Task: estimate the r²SCAN+rVV10 result for La2Li2O10Ti3 [I4/mmm].
Answer: D_calc 5.11 g cm⁻³, formation energy with respect to competing phases 15 meV per atom and cohesive energy 6.64 eV per atom

Q: What does r2SCAN give for LiS4Zr2 [Fd-3m]?
A: The D_calc is 3.54 g cm⁻³, the formation energy with respect to competing phases is 1 meV per atom, the cohesive energy is 5.34 eV per atom and the total density of states (TDOS) at EF is 0.53 per eV per atom.